We ran r2SCAN shifted to the HSE06 gap on AlInMgS$_4$ [Imma] and found that its refractive index n$_a$ at 589 nm is 2.49, its n$_b$(589 nm) is 2.46 and its c-axis refractive index at 589 nm is 2.49. When FeCl$_4$ [I$\bar{4}$2m] is calculated with SOGGA11, the near-Fermi-level density of states (DOS, window half-width ≈ 0.2 eV) is 1.169 states/eV per atom, the near-E$_F$ spin polarization is 100 % and the max. atomic spin moment m$_s$ is 3.074 μ_B.